Calculated properties

Q: What does r²SCAN give for tetragonal CeCuNTe (space group P4/nmm, #129)?
A: The electric field gradient Vzz at Cu is -0.27 ×10²¹ V/m², the EFG asymmetry parameter η at the Cu site is 0.00, the Cu quadrupolar coupling constant CQ (absolute value) is 1.42 MHz, the highest nuclear quadrupole resonance frequency of copper is 0.712 MHz, the electric field gradient Vzz at N is 0.60 ×10²¹ V/m² and the EFG asymmetry parameter η at the N site is 0.00.

Task: estimate the r²SCAN result for rhombohedral LiDyS2 (space group R-3m, #166).
Answer: electric field gradient Vzz at Li 0.024 ×10²¹ V/m², EFG asymmetry parameter η at the Li site 0.00, Li quadrupolar coupling constant CQ (absolute value) 0.023 MHz, highest nuclear quadrupole resonance frequency of lithium 0.012 MHz, electric field gradient Vzz at S -0.28 ×10²¹ V/m² and EFG asymmetry parameter η at the S site 0.00

Q: What does r²SCAN give for rhombohedral Y4ZnInAl2 (space group R-3m, #166)?
A: The electric field gradient Vzz at Zn is 0.50 ×10²¹ V/m², the EFG asymmetry parameter η at the Zn site is 0.00, the Zn quadrupolar coupling constant CQ (absolute value) is 1.47 MHz, the highest nuclear quadrupole resonance frequency of zinc is 0.440 MHz, the electric field gradient Vzz at In is -0.57 ×10²¹ V/m² and the EFG asymmetry parameter η at the In site is 0.00.

Q: What does r²SCAN give for monoclinic RuZn13 (space group C2/m, #12)?
A: The electric field gradient Vzz at Ru is -1.60 ×10²¹ V/m², the EFG asymmetry parameter η at the Ru site is 0.69, the Ru quadrupolar coupling constant CQ (absolute value) is 17.8 MHz and the highest nuclear quadrupole resonance frequency of ruthenium is 4.94 MHz.

Task: estimate the r2SCAN+rVV10 result for monoclinic C10H20Cl2N4Pd (space group P2_1/c, #14).
Answer: electric field gradient Vzz at Cl 17.9 ×10²¹ V/m², EFG asymmetry parameter η at the Cl site 0.19, Cl quadrupolar coupling constant CQ (absolute value) 35.3 MHz and highest nuclear quadrupole resonance frequency of chlorine 17.8 MHz

Task: estimate the r²SCAN result for tetragonal RaCu2O2 (space group I4_1/amd, #141).
Answer: electric field gradient Vzz at Ra -13.3 ×10²¹ V/m², EFG asymmetry parameter η at the Ra site 0.00, electric field gradient Vzz at Cu -9.86 ×10²¹ V/m², EFG asymmetry parameter η at the Cu site 0.50, Cu quadrupolar coupling constant CQ (absolute value) 52.5 MHz and highest nuclear quadrupole resonance frequency of copper 27.3 MHz

Task: estimate the r²SCAN result for Hf4Fe2Sn5 (space group P2/m).
Answer: electric field gradient Vzz at Fe -4.08 ×10²¹ V/m² and EFG asymmetry parameter η at the Fe site 0.11

Task: estimate the r2SCAN+U+rVV10 result for Tl3SrMn2Cl9 (space group P-3m1).
Answer: electric field gradient Vzz at Sr -4.53 ×10²¹ V/m², EFG asymmetry parameter η at the Sr site 0.00, Sr quadrupolar coupling constant CQ (absolute value) 33.4 MHz, highest nuclear quadrupole resonance frequency of strontium 5.57 MHz, electric field gradient Vzz at Mn 0.50 ×10²¹ V/m² and EFG asymmetry parameter η at the Mn site 0.00

Q: What does r2SCAN+rVV10 give for monoclinic C10H10Br4MnN2 (space group C2/c, #15)?
A: The electric field gradient Vzz at N is 1.61 ×10²¹ V/m², the EFG asymmetry parameter η at the N site is 0.05, the N quadrupolar coupling constant CQ (absolute value) is 0.794 MHz, the highest nuclear quadrupole resonance frequency of nitrogen is 0.605 MHz, the electric field gradient Vzz at Mn is 1.00 ×10²¹ V/m² and the EFG asymmetry parameter η at the Mn site is 0.35.

Task: estimate the r²SCAN result for orthorhombic Mg8Au2Ge (space group Immm, #71).
Answer: electric field gradient Vzz at Ge 6.49 ×10²¹ V/m², EFG asymmetry parameter η at the Ge site 0.72, Ge quadrupolar coupling constant CQ (absolute value) 30.8 MHz and highest nuclear quadrupole resonance frequency of germanium 4.91 MHz

Q: What does r²SCAN give for Y3Ni2Si2 (space group Immm)?
A: The electric field gradient Vzz at Ni is -3.99 ×10²¹ V/m², the EFG asymmetry parameter η at the Ni site is 0.09, the Ni quadrupolar coupling constant CQ (absolute value) is 15.6 MHz, the highest nuclear quadrupole resonance frequency of nickel is 7.83 MHz, the electric field gradient Vzz at Si is 1.09 ×10²¹ V/m² and the EFG asymmetry parameter η at the Si site is 0.14.

Task: estimate the r²SCAN result for monoclinic Sr2Ir2Ga (space group C2/c, #15).
Answer: electric field gradient Vzz at Sr 9.74 ×10²¹ V/m², EFG asymmetry parameter η at the Sr site 0.81, Sr quadrupolar coupling constant CQ (absolute value) 71.8 MHz, highest nuclear quadrupole resonance frequency of strontium 11.3 MHz, electric field gradient Vzz at Ga -8.75 ×10²¹ V/m² and EFG asymmetry parameter η at the Ga site 0.71

Q: What does r²SCAN give for tetragonal Ni5Ga2Si (space group I4/mmm, #139)?
A: The electric field gradient Vzz at Ga is -4.27 ×10²¹ V/m², the EFG asymmetry parameter η at the Ga site is 0.00, the Ga quadrupolar coupling constant CQ (absolute value) is 17.6 MHz, the highest nuclear quadrupole resonance frequency of gallium is 8.82 MHz, the electric field gradient Vzz at Si is -0.06 ×10²¹ V/m² and the EFG asymmetry parameter η at the Si site is 0.00.

Q: What does r²SCAN give for tetragonal ZrRu3Ga2 (space group P4/mmm, #123)?
A: The electric field gradient Vzz at Zr is 0.25 ×10²¹ V/m², the EFG asymmetry parameter η at the Zr site is 0.00, the Zr quadrupolar coupling constant CQ (absolute value) is 1.07 MHz, the highest nuclear quadrupole resonance frequency of zirconium is 0.322 MHz, the electric field gradient Vzz at Ga is -1.73 ×10²¹ V/m² and the EFG asymmetry parameter η at the Ga site is 0.00.

Q: What does r²SCAN give for orthorhombic Fe2Co5Ge (space group Pbam, #55)?
A: The electric field gradient Vzz at Fe is -2.50 ×10²¹ V/m², the EFG asymmetry parameter η at the Fe site is 0.36, the electric field gradient Vzz at Ge is 2.59 ×10²¹ V/m², the EFG asymmetry parameter η at the Ge site is 0.63, the Ge quadrupolar coupling constant CQ (absolute value) is 12.3 MHz and the highest nuclear quadrupole resonance frequency of germanium is 1.98 MHz.

Task: estimate the r²SCAN result for BaCoGa3 (space group Pm-3m).
Answer: electric field gradient Vzz at Co -0.73 ×10²¹ V/m², EFG asymmetry parameter η at the Co site 0.00, Co quadrupolar coupling constant CQ (absolute value) 7.42 MHz, highest nuclear quadrupole resonance frequency of cobalt 1.59 MHz, electric field gradient Vzz at Ga -15.9 ×10²¹ V/m² and EFG asymmetry parameter η at the Ga site 0.00

Task: estimate the r²SCAN result for rhombohedral Sr2Pt3Ge (space group R-3m, #166).
Answer: electric field gradient Vzz at Sr 0.51 ×10²¹ V/m², EFG asymmetry parameter η at the Sr site 0.00, Sr quadrupolar coupling constant CQ (absolute value) 3.77 MHz, highest nuclear quadrupole resonance frequency of strontium 0.628 MHz, electric field gradient Vzz at Ge 3.93 ×10²¹ V/m² and EFG asymmetry parameter η at the Ge site 0.00

Q: What does r²SCAN give for ZnSiAsP (space group Cc)?
A: The electric field gradient Vzz at Zn is 1.90 ×10²¹ V/m², the EFG asymmetry parameter η at the Zn site is 0.42, the Zn quadrupolar coupling constant CQ (absolute value) is 5.60 MHz, the highest nuclear quadrupole resonance frequency of zinc is 1.63 MHz, the electric field gradient Vzz at Si is -0.25 ×10²¹ V/m² and the EFG asymmetry parameter η at the Si site is 0.83.

Task: estimate the r²SCAN result for tetragonal V4MoFe (space group P4/mmm, #123).
Answer: electric field gradient Vzz at Mo -1.10 ×10²¹ V/m², EFG asymmetry parameter η at the Mo site 0.00, Mo quadrupolar coupling constant CQ (absolute value) 0.587 MHz, highest nuclear quadrupole resonance frequency of molybdenum 0.176 MHz, electric field gradient Vzz at Fe -2.98 ×10²¹ V/m² and EFG asymmetry parameter η at the Fe site 0.00

Q: What does r2SCAN+rVV10 give for rhombohedral BaAgSeI (space group R-3m, #166)?
A: The electric field gradient Vzz at Ag is -0.53 ×10²¹ V/m², the EFG asymmetry parameter η at the Ag site is 0.00, the electric field gradient Vzz at Ba is -1.03 ×10²¹ V/m², the EFG asymmetry parameter η at the Ba site is 0.00, the Ba quadrupolar coupling constant CQ (absolute value) is 5.90 MHz and the highest nuclear quadrupole resonance frequency of barium is 2.95 MHz.

Task: estimate the r²SCAN result for orthorhombic ZrAuAl2 (space group Cmcm, #63).
Answer: electric field gradient Vzz at Zr 2.15 ×10²¹ V/m², Zr quadrupolar coupling constant CQ (absolute value) 9.14 MHz, highest nuclear quadrupole resonance frequency of zirconium 2.72 MHz, electric field gradient Vzz at Al 1.12 ×10²¹ V/m² and EFG asymmetry parameter η at the Al site 0.29

Task: estimate the r2SCAN+rVV10 result for triclinic CuC3N2H4Cl3 (space group P-1, #2).
Answer: electric field gradient Vzz at Cu -12.9 ×10²¹ V/m², EFG asymmetry parameter η at the Cu site 0.06, Cu quadrupolar coupling constant CQ (absolute value) 68.6 MHz and highest nuclear quadrupole resonance frequency of copper 34.3 MHz

Task: estimate the r²SCAN result for orthorhombic K2Ag2SiS4 (space group Fddd, #70).
Answer: electric field gradient Vzz at K -1.75 ×10²¹ V/m², EFG asymmetry parameter η at the K site 0.72, K quadrupolar coupling constant CQ (absolute value) 2.56 MHz, highest nuclear quadrupole resonance frequency of potassium 1.38 MHz, electric field gradient Vzz at Ag -20.5 ×10²¹ V/m² and EFG asymmetry parameter η at the Ag site 0.34

Task: estimate the r²SCAN result for cubic Cs4TlPb3F12 (space group Im-3m, #229).
Answer: electric field gradient Vzz at Cs -1.22 ×10²¹ V/m², EFG asymmetry parameter η at the Cs site 0.00, Cs quadrupolar coupling constant CQ (absolute value) 0.101 MHz, highest nuclear quadrupole resonance frequency of cesium 0.022 MHz, electric field gradient Vzz at Tl 0.00 ×10²¹ V/m² and electric field gradient Vzz at Pb -3.34 ×10²¹ V/m²